First-principles data

Calculations on trigonal La3Rh2 intermetallic in P-3m1 with r²SCAN yield a ρλ along the worst axis of 22.1 ×10⁻¹⁶ Ω m². With r²SCAN, we obtain for orthorhombic V4Ru3Ir intermetallic in Pmmm a vanadium 3d density of states at the Fermi energy per eV per vanadium atom of 1.36, a ruthenium 4d density of states at the Fermi energy per eV per ruthenium atom of 0.70 and an iridium 5d density of states at the Fermi energy per eV per iridium atom of 0.78. With r2SCANh, we obtain for orthorhombic Si2Te in Cmcm a cell volume per atom of 27 Å³ per atom. Calculations on cubic InLiSn intermetallic in F-43m with WC yield a formation energy per atom of -0.1 eV/atom. Calculations on HfTaNbAl9 in Fmm2 with GGA-PBEsol yield a bulk modulus B_0 of 128 GPa. Calculations on tetragonal LaTaAsO in P4/nmm with r²SCAN yield a density of states at the Fermi energy of 0.43 per eV per atom. With r2SCAN+rVV10, we obtain for monoclinic RbTl3U2Se6 (rubidium thallium uranium selenide) in C2/m an E_hull of 40 meV per atom, an E_coh of 4.14 eV/atom, a density of 7.27 g/cm³ and a formation energy with SOC of -1.094 eV/atom. Calculations on orthorhombic Pd4Ni intermetallic in Fmmm with GGA-PBEsol yield a computed E_g of 0.0 eV. Calculations on tetragonal CuIn5S4Se4 in P-42m with GGA-PBEsol yield an a-axis length of 5.640 Å, a cell parameter along the c axis of 11.18 Å, a density of 5.053 g/cm³ and an average nearest-neighbor distance of 2.449 Å. With HSE, we obtain for LaY2LuO6 in P3m1 (-0.5% biaxial strain in the (0001) plane) a computed direct gap E_g,dir of 5.838 eV, an E_strain of 0.618 meV per atom and an average in-plane normal stress (+ tensile, − compressive) of -1.420 GPa. With GW (G₀W₀@r2SCAN), we obtain for a sheet of ScSeCl in Pmmn (1 layer) a computed E_g of 3.5 eV. Calculations on CaGa2As2 in R-3m with r2SCAN + spin-orbit coupling (remark: The undoped crystal's own electrons and holes change the coefficient by 10 μV/K or more up to 10¹⁹ per cm³ at 600 K and up to 10¹⁹ at 900 K, and the second set's often at heavier doping and lower temperature too. Those values hang on the gap, and on giving electrons and holes the same relaxation time. r2SCAN usually makes a gap too narrow. HSE06 gives these bands a gap of 0.38 eV) yield an intrinsic a-axis conductivity per unit relaxation time (σ_a/τ) at T = 300 K of 0.026 ×10¹⁸ per Ω m s, an intrinsic a-axis conductivity per unit relaxation time (σ_a/τ) at T = 600 K of 0.39 ×10¹⁸ per Ω m s, an intrinsic a-axis conductivity per unit relaxation time (σ_a/τ) at T = 900 K of 1.4 ×10¹⁸ per Ω m s, an intrinsic electrical conductivity in the c direction divided by the relaxation time at 600 K of 1.2 ×10¹⁸ per Ω m s and an intrinsic electrical conductivity in the c direction divided by the relaxation time at 900 K of 3.5 ×10¹⁸ per Ω m s. With r²SCAN, we obtain for orthorhombic Eu2InSbO7 in Imma an electron m* (∥ c) of 8.9 m0, a m_e* along b of 9.1 m0 and a m_e* along a of 9.8 m0. With r²SCAN, we obtain for hexagonal WMoSe4 (tungsten molybdenum selenide) in P-6m2 an ordinary refractive index of 3.897 and a n (E ∥ c) of 2.560. Calculations on cubic MnNiZnGa intermetallic in F-43m with r2SCAN + spin-orbit coupling yield an orbital magnetic moment of manganese with spins along the a axis of 0.008 μB and an orbital magnetic moment of nickel with spins along the a axis of 0.027 μB. With r2SCAN+rVV10, we obtain for orthorhombic TlGdMnS3 (thallium gadolinium manganese sulfide) in Cmcm a 3d orbital population per Mn atom (occupied states) of 5.3, a barycentre of the filled part of the Mn 3d band referenced to the valence band edge E_v of -2.58 eV, a 3p orbital population per S atom (occupied states) of 4.8 and a barycentre of the filled part of the S 3p band referenced to the valence band edge E_v of -2.43 eV. With r2SCAN with the coupling to phonons, we obtain for β-V2N in P-31m a r2SCAN Sommerfeld coefficient of 5.45 mJ/(mol K²). With HSE, we obtain for CuAu-type InGaAs2 (temperature: 300) a κ_L along c at 300 K (HSE06, phonon BTE) of 19.90 W/(m·K). In the lab, In0.5Ga0.5As (alloy, F-43m) shows a thermal conductivity of 0.05 W/(cm K), or 5 W/(m K) (polycrystal, lattice part, minimum of the alloy series). With r2SCAN+rVV10, we obtain for triclinic C28H46Mn in P-1 an electric field gradient V_zz at Mn of 4.93 ×10²¹ V/m², a manganese electric field gradient (EFG) asymmetry parameter of 0.26, an unsigned quadrupole coupling constant (QCC) of Mn of 39.3 MHz and a maximum manganese nuclear quadrupole resonance (NQR) frequency of 11.6 MHz. With r2SCAN+rVV10, we obtain for triclinic C14H14CuN4O8 in P-1 a bulk-to-shear modulus ratio of 2.50, a speed of sound (longitudinal) of 4.22 km s⁻¹, a v_t of 2.16 km s⁻¹, an average sound velocity of 2.41 km s⁻¹, a θ_D of 349 K and a lower limit of lattice thermal conductivity of 1.1 W/(m·K). With r²SCAN, we obtain for orthorhombic Pm2O2(CO3) in Cmcm a closest C–O contact distance of 1.27 Å and a closest Pm–O contact distance of 2.36 Å. Calculations on orthorhombic NaPdHg intermetallic in Imma with r²SCAN yield a CIELAB lightness L* of 82, a CIELAB a* of 0.00, a CIELAB b* of 4 and a CIELAB chroma C* of 4. Calculations on tetragonal KAg2SbSe4 in I-42m (-0.5% biaxial strain in the (100) plane) with GGA-PBEsol yield a softest optical mode frequency at q = 0 (negative if unstable) of -25.44 cm^-1. Calculations on tetragonal Bi2O2ClI in P4mm with mBEEF yield an electron effective mass m* of 0.41 m0. Calculations on triclinic Lu2Ge2O7 in P-1 with r²SCAN yield an effective mass of holes in a direction inclined at 11° to [011] of 2.9 m0, an effective mass of holes in a direction inclined at 17° to [11−1] of 4.6 m0 and an effective mass of holes in a direction inclined at 6° to [1−10] of 7.6 m0. With HSE, we obtain for tetragonal InCrTaO6 (indium chromium tantalum oxide) in P42nm a largest unsigned sphere-projected magnetic moment among chromium sites of 1.74 μB. Calculations on monoclinic ZrPdGa intermetallic in Cm with PET-OMat-S (machine-learned potential) yield a cell volume per atom of 17 Å³ per atom. Calculations on AlB2N3 in Imm2 (-0.5% uniaxial strain along [010]) with r²SCAN yield a softest optical mode frequency at q = 0 (negative if unstable) of 366.7 cm^-1, an isotropic average of the lattice thermal conductivity tensor at 300 K of 147.4 W/(m·K) and a κ_l,avg (300 K, no isotope scattering) of 156.9 W/(m·K). Calculations on the (1 1 1) facet of Heusler Ru2CrGe (terminated by a half-occupied layer of Ge, with Ru beneath) with r²SCAN yield a computed E_g,surf of 0.00 eV. With HSE, we obtain for rhombohedral KNdTe2 (potassium neodymium telluride) in R-3m a density of 4.81 g/cm³. Calculations on rhombohedral CdZn4Se5 (cadmium zinc selenide) in R3m with HSE06 + spin-orbit coupling yield an intrinsic Seebeck coefficient along the a axis at 900 K of -670 μV K⁻¹ and an intrinsic Seebeck coefficient along the c axis at 900 K of -1064 μV K⁻¹. With r²SCAN, we obtain for Cd4Ag in I4/m a formation energy per atom of 0.0 eV/atom.